[r2SCAN with HSE06 band edges] NaLiB₂N₂H₁₀ [P-1], C atom occupying a N lattice site, site 2i at 0.49 0.22 0.12: number of unpaired spins in charge state +1 = 0.00, number of unpaired spins in charge state 0 = 1, number of unpaired spins in charge state -1 = 0.00
[r2SCAN with HSE06 band edges] K₆Si₂O₇ [P2₁/c], missing Si atom: number of unpaired spins in charge state +2 = 0.00, number of unpaired spins in charge state +1 = 1, number of unpaired spins in charge state 0 = 0.00, number of unpaired spins in charge state -1 = 1, number of unpaired spins in charge state -2 = 0.00, number of unpaired spins in charge state -3 = 1
[r2SCAN with HSE06 band edges] Ca₂LaNbO₆ [Pc], missing Ca atom, site 2a at 0.23 0.25 0.75 (remark: further charges may be stable): number of unpaired spins in charge state +4 = 0.00, number of unpaired spins in charge state +2 = 0.00, number of unpaired spins in charge state -2 = 0.00
[r2SCAN with HSE06 band edges] CaSi2O5 [P-1], interstitial Si: number of unpaired spins in charge state -2 = 0.00
[r2SCAN with HSE06 band edges] boron suboxide [R-3m], missing B atom, site 18h at 0.16 0.84 0.14: number of unpaired spins in charge state +1 = 0.00, number of unpaired spins in charge state 0 = 1, number of unpaired spins in charge state -1 = 0.00
[r2SCAN with HSE06 band edges] LaSeF [P63/mmc], La vacancy: number of unpaired spins in charge state +2 = 1, number of unpaired spins in charge state +1 = 0.00, number of unpaired spins in charge state -3 = 0.00
[r2SCAN with HSE06 band edges] spinel Y2MgS4 [Fd-3m], interstitial Y (remark: further charges may be stable): number of unpaired spins in charge state +3 = 0.00, number of unpaired spins in charge state +2 = 1, number of unpaired spins in charge state +1 = 0.00
[r2SCAN with HSE06 band edges] Lu3B5O12 [Pmna], interstitial B (remark: further charges may be stable): number of unpaired spins in charge state +3 = 0.00, number of unpaired spins in charge state +2 = 1, number of unpaired spins in charge state +1 = 0.00, number of unpaired spins in charge state -1 = 0.00, number of unpaired spins in charge state -2 = 1, number of unpaired spins in charge state -3 = 0.00
[r2SCAN+rVV10 with HSE06 band edges] CuHg₂AlTe₄ [Pmn2₁], Cu on the Al site: number of unpaired spins in charge state -1 = 1, number of unpaired spins in charge state -2 = 0.00
[r2SCAN with HSE06 band edges] Na₃SbO₃ [I-43m], Cr atom occupying a Sb lattice site: number of unpaired spins in charge state 0 = 3, number of unpaired spins in charge state -1 = 2
[r2SCAN+rVV10 with HSE06 band edges] SrMg₂Sb₂ [P-3m1], O atom occupying a Sb lattice site: number of unpaired spins in charge state +1 = 0.00, number of unpaired spins in charge state 0 = 1, number of unpaired spins in charge state -1 = 0.00
[r2SCAN+rVV10 with HSE06 band edges] NH₄Y(C₂O₄)(SO₄)·H₂O [P2₁/c], F atom occupying an O lattice site, site 4e at 0.18 0.08 0.95: number of unpaired spins in charge state +1 = 0.00, number of unpaired spins in charge state 0 = 1, number of unpaired spins in charge state -1 = 0.00